Computed values

At the r2SCAN+U level, Rb2AgCu2F7 (I4/mmm) shows a number of 2p electrons per fluorine atom in filled states of 5.8 and a F 2p-band center vs. VBM (occupied states) of -3.47 eV.
At the DFT-HSE06 level, Ge₂NZr₆ (P-31m) shows a volume of 20.3 Å^3/atom.
At the DFT-r2SCAN level, the (102) AlGe₃Hf₂ surface (Amm2) (terminated by Ge over Al and, on the other side, terminated by Ge over Ge and Hf) shows a surface energy averaged over both terminations of 1.48 J m-2 and a mean tensile surface stress τ (in-plane average) of 2.0 N/m.
At the r2SCAN+U level, CaTi2O4-type Cr₂MgO₄ shows a root-mean-square displacement of magnesium atoms along a at 298 K of 0.069 Å, a r.m.s. amplitude of vibration of magnesium parallel to the b axis at 298 K of 0.072 Å, a u_rms,∥c(Mg, 298 K) of 0.120 Å, a root-mean-square displacement of chromium atoms along a at 298 K of 0.054 Å, a r.m.s. amplitude of vibration of chromium parallel to the b axis at 298 K of 0.051 Å and a u_rms,∥c(Cr, 298 K) of 0.054 Å.
At the r2SCAN+rVV10 level, Ni₅Pd₂Pt (Pmm2) shows a maximum local spin moment of 0.934 Bohr magnetons.
According to r2SCAN+U, CrLi₄O₆Ta (C2) has an antiferromagnetic ordering temperature of 5.8 K, a mean-field ordering temperature of 7.7 K, a Curie-Weiss temperature θCW of 4.2 K, a spin-wave bandwidth of 1.8 meV, a fastest spin-wave speed of 0.35 km s⁻¹ and a slowest magnon speed of 0.20 km s⁻¹.
According to DFT-r2SCAN, Ga₃Ru (P4₂/mnm) (at 600 K) has a wavenumber below which vibrational modes carry 50% of the heat current of 50 1/cm and a wavenumber below which vibrational modes carry 90% of the heat current of 178 1/cm.
According to DFT-r2SCAN, Li2SnN2 (P-3m1) has a Vzz(N) of -1.54 ×10²¹ V/m², a η of the EFG at N of 0.00, a magnitude of CQ(N) of 0.763 MHz and a highest ν_NQR(N) of 0.573 MHz.
According to r2SCAN and HSE06, AuF₆Si (P-1) has an electronic dielectric constant of 2.37, an ε_ionic of 3.18, a refractive index n of 1.54, a birefringence magnitude of 0.151, a reflectivity below the band gap of 0.045 and a clamped-ion polarisability of 7.56 Å³ per formula unit.
At the r2SCAN+rVV10 level, AsBrPt (P4₂/mmc) shows a volume of 24.4 Å^3/atom.
According to DFT-PBEsol, Ga₂Pd₇Sc (I4/mmm) has an E_f of -0.66 eV atom⁻¹.
At the DFT-r2SCAN level, the (010) GeOs₂P₂S surface (Pm) shows a work function of 4.76 eV.
According to r2SCAN+rVV10, NSr₂ (R-3m) has a shear modulus of 11 GPa and an E of 30 GPa.
According to DFT-r2SCAN, Y3Pt8Cu (R3m) has an E_f of -0.96 eV atom⁻¹.
According to DFT-r2SCAN, Na₂Sr₂Tl (I4/mmm) has a volume-normalized absorption cross section of a small nanosphere in water (400–700 nm) of 62 μm²/μm³ and a volume-normalized absorption cross section of a small nanosphere in water (700–1350 nm) of 6.5 μm²/μm³.
According to DFT-r2SCAN, AgBaCaZn (F-43m) has a reflection dip wavelength λ_dip of 520 nm and a R at the reflectance dip of 40 %.
According to DFT-PBEsol, neutral interstitial hydrogen (Hᵢ) in Ca₃N (P6₃/mcm) (24-atom cell, Ca-rich) has a ΔEf of -0.66 eV.
At the DFT-HSE06 level, C on O's site in Pb(OH)I (Pnma) (remark: further charges may be stable) shows a (3+/4+) transition level above the valence band of 0.16 eV, a (3+/4+) transition level below the conduction band of 3.52 eV, a (2+/3+) triple donor level above the valence band of 0.66 eV, a (2+/3+) triple donor level below the conduction band of 3.02 eV, a (+/2+) double donor level above the valence band of 1.67 eV and a (+/2+) double donor level below the conduction band of 2.02 eV.
At the r2SCAN + SOC level, hole transport in Bi₂GeSe₄ (R-3m) (remark: The undoped crystal's own electrons and holes change the coefficient by 10 μV/K or more up to 10¹⁹ per cm³ at 600 K and up to 10²⁰ at 900 K, and the second set's often at heavier doping and lower temperature too. Those values hang on the gap, and on giving electrons and holes the same relaxation time. r2SCAN usually makes a gap too narrow. HSE06 gives these bands a gap of 0.33 eV) shows a S (600 K, doping 1e+18 cm⁻³) of 100 μV/K, a S (600 K, doping 1e+19 cm⁻³) of 375 μV/K, a S (600 K, doping 1e+20 cm⁻³) of 263 μV/K and a S (600 K, doping 1e+21 cm⁻³) of 122 μV/K.
At the r2SCAN and r2SCAN+rVV10 level, Rb3ZnBr5 (Pnma) shows a highest infrared-active longitudinal optical mode frequency of 245 1/cm.
As measured, MoO4Pb (I41/a) has a refractive index of 2.26 (scheelite, single crystal, 298 K). At the HSE06+BSE level, scheelite-type MoO₄Pb shows an electron–hole binding energy of the lowest direct excitonic state of 0.431 eV, a photon energy of the first optically allowed exciton resonance of 3.452 eV and a n(589 nm) with excitonic effects of 2.515.
In the lab, Al3Ni (Pnma) shows a resistivity of 28.8 μΩ cm and a resistivity of 28.8 μΩ cm (298 K, printed as conductivity). At the DFT-r2SCAN level, Al₃Ni (Pnma) shows an electrical resistivity along the a axis at 300 K of 15 μΩ cm, a ρb(300 K) of 12 μΩ cm and a c-axis resistivity at 300 K of 15 μΩ cm.
According to PET-MAD-S 1.6 (machine-learned potential), the (11-20) BrF₂Rb surface (R-3m) (6.8 Å film) has a surface energy σ of 0.19 J m-2.
At the HSE06 + SOC level, holes in BaV2O6 (C2/m) (remark: The holes are so heavy that they may hop rather than move in bands, which the calculation assumes) shows a S (900 K, doping 1e+18 cm⁻³) of 892 μV/K, a S (900 K, doping 1e+19 cm⁻³) of 694 μV/K, a S (900 K, doping 1e+20 cm⁻³) of 496 μV/K and a S (900 K, doping 1e+21 cm⁻³) of 297 μV/K.